| Crystal | Space group | Functional | Result |
|---|---|---|---|
| Zr2Nb2VN5 | P3m1 | r2SCAN | volume of the conventional unit cell 109.5 Å³; number of formula units Z 1 |
| Ag3Cu2NiIn2 | R3m | r2SCAN | volume of the unit cell (hexagonal axes, 24 atoms) 383.6 Å³ |